Computed values

In₇Au₄La₃ in C2/m, no. 12 by DFT-r2SCAN => N(E_F) with SOC 0.37 per eV per atom
Au₅Eu in P6/mmm, no. 191 by DFT-r2SCAN => N(E_F) with SOC 0.57 per eV per atom
Sn₁₂YSr₃ in P4/mmm, no. 123 by DFT-r2SCAN => N(E_F) with SOC 0.40 per eV per atom
Au₆ScSi₂ in P4/mmm, no. 123 by DFT-r2SCAN => N(E_F) with SOC 0.31 per eV per atom
Sn₄NbTi in I4/mcm, no. 140 by DFT-r2SCAN => N(E_F) with SOC 0.64 per eV per atom
SnMnTi in P6₃/mmc, no. 194 by DFT-r2SCAN => N(E_F) with SOC 0.57 per eV per atom
Sn₂InPt₃Ce₃ in Amm2, no. 38 by DFT-r2SCAN => N(E_F) with SOC 0.99 per eV per atom
Pt₃Ti₂Zr₃ in P6₃/mcm, no. 193 by DFT-r2SCAN => N(E_F) with SOC 0.71 per eV per atom, cohesive energy with SOC 6.16 eV atom⁻¹
GaFe₈Hf₃ in R3m, no. 160 by DFT-r2SCAN => N(E_F) with SOC 0.54 per eV per atom
Y2FeIr3P4 in P-4m2 by DFT-r2SCAN => N(E_F) with SOC 0.47 per eV per atom, cohesive energy with SOC 5.56 eV atom⁻¹
Ir₄Y₅Si₁₀ in P4/mbm, no. 127 by DFT-r2SCAN => N(E_F) with SOC 0.37 per eV per atom, cohesive energy with SOC 5.81 eV atom⁻¹
VTa₃Ca₃N₈ in R-3m, no. 166 by DFT-r2SCAN => N(E_F) with SOC 0.29 per eV per atom, cohesive energy with SOC 6.12 eV atom⁻¹
Ca₃SrSb₃ in P2₁3, no. 198 by r2SCAN+rVV10 => N(E_F) with SOC 0.67 per eV per atom
SnAu₆Ag₂ in C2/m, no. 12 by DFT-r2SCAN => N(E_F) with SOC 0.24 per eV per atom
CuIrHf₄ in Cmmm, no. 65 by DFT-r2SCAN => N(E_F) with SOC 0.44 per eV per atom, cohesive energy with SOC 6.19 eV atom⁻¹
TaV6Ru5 in Immm by DFT-r2SCAN => N(E_F) with SOC 0.91 per eV per atom, cohesive energy with SOC 5.78 eV atom⁻¹
Cu₄Pt₃ in R-3, no. 148 by DFT-r2SCAN => N(E_F) with SOC 0.47 per eV per atom, cohesive energy with SOC 4.56 eV atom⁻¹
In₄Au₂Yb in P2₁/m, no. 11 by DFT-r2SCAN => N(E_F) with SOC 0.73 per eV per atom
SnAu₄ in C2/m, no. 12 by DFT-r2SCAN => N(E_F) with SOC 0.28 per eV per atom
MnPt12Ga3 in P4/mmm by DFT-r2SCAN => N(E_F) with SOC 0.75 per eV per atom
LaSc2Ag2Sn2 in R-3m by DFT-r2SCAN => N(E_F) with SOC 0.58 per eV per atom
BaV2SbO8 in P-3 by r2SCAN+U => N(E_F) with SOC 0.20 per eV per atom
Al₂Sc₅Te₂ in Cmce, no. 64 by DFT-r2SCAN => N(E_F) with SOC 0.84 per eV per atom
SnRh₂Ca₆ in Immm, no. 71 by DFT-r2SCAN => N(E_F) with SOC 0.40 per eV per atom